Simulation summary

tetragonal Al1 As1 In2 P2 (space group #119)
functional: DFT (PBEsol)
softest optical mode frequency at q = 0 (negative if unstable): 55.34 cm-1

Ag2CdGeCl6 (space group R3)
functional: DFT (PBEsol)
softest optical mode frequency at q = 0 (negative if unstable): 36.96 cm-1
average high-frequency dielectric constant: 4.897
isotropically averaged refractive index n(λ → ∞): 2.213
Δn (ne − no): -0.032